{"compound": "Mg4IrAg3", "space_group": "P4/mmm", "method": "r2SCAN", "energy above hull (E_hull) [meV atom⁻¹]": 0.0, "cohesive energy [eV per atom]": 3.08, "electronic DOS g(EF) [per eV per atom]": 0.26, "band value of the electronic specific heat coefficient [mJ/(mol K²)]": 4.88, "ρ_calc [g/cm3]": 7.44, "formation enthalpy with spin-orbit coupling [eV per atom]": -0.253}
{"compound": "Sc4FeAu", "space_group": "C2/c", "method": "r2SCAN", "energy above hull (E_hull) [meV atom⁻¹]": 101, "cohesive energy [eV per atom]": 4.33, "electronic DOS g(EF) [per eV per atom]": 0.80, "band value of the electronic specific heat coefficient [mJ/(mol K²)]": 11.34, "ρ_calc [g/cm3]": 5.82, "formation enthalpy with spin-orbit coupling [eV per atom]": -0.314}